Calculated properties

| Compound | Space group | Method | B0 [GPa] |
|---|---|---|---|
| HfZrMoPd | P4mm | r2SCAN | 157 |
| monoclinic Ca13Al14 | C2/m, monoclinic | r2SCAN | 43 |
| hexagonal Y10Al3Sb3 | P-62m, hexagonal | r2SCAN | 64 |
| Zr4P3S | R-3m | r2SCAN | 130 |
| orthorhombic cadmium manganite | Imma, orthorhombic | PBEsol | 136 |
| Ta2Pd3S8 | Pbam | r2SCAN | 28 |
| triclinic HfZr6Zn2 | P-1, triclinic | r2SCAN | 95 |
| monoclinic Co2NiPd | P2_1/m, monoclinic | PBEsol | 219 |
| Ni5Cu2Ga2 | C2/m | r2SCAN | 182 |
| Li2HgSiSe4 | I-4 | PET-MAD-S 1.6 (machine-learned potential) | 35 |
| Sc3ZrPd2 | P4/mmm | r2SCAN | 95 |
| NiRh2 | Immm | r2SCAN | 236 |